Simulation summary

Task: estimate the GW (G0W0@r²SCAN) result for USb₂O₆ (C2/m).
Answer: Z_VBM 0.78 and quasiparticle weight at the conduction band minimum 0.68

Task: estimate the GW (G0W0@HSE06) result for Cu₂HgGeTe₂Se₂ (C2).
Answer: Z_VBM 0.72 and quasiparticle weight at the conduction band minimum 0.75

Task: estimate the GW (G0W0@r²SCAN) result for Ca2HfTiO6 (P21/c).
Answer: Z_VBM 0.76 and quasiparticle weight at the conduction band minimum 0.76